Compound; Space group; Method; Remark; Result; experimental value
Sc3Mn3Ge2Si; P-62m; r²SCAN; -; "Sc 3d partial density of states at the Fermi level per eV per Sc atom 0.72; Mn 3d partial density of states at the Fermi level per eV per Mn atom 0.71; Ge 4s partial density of states at the Fermi level per eV per Ge atom 0.007; Ge 4p partial density of states at the Fermi level per eV per Ge atom 0.075; Si 3p partial density of states at the Fermi level per eV per Si atom 0.16"; -
Ce(111) in contact with C(111) (diamond type); -; r2SCAN+rVV10; this method failed its lab check; "work of separation 2.38 J/m2; work of adhesion W_ad (at most 2γ_metal) 2.38 J/m2; equilibrium wetting angle θ_eq 49 deg"; Ce on C (graphite): work of adhesion = 1.53 J/m² (1363 K, liquid metal, contact angle)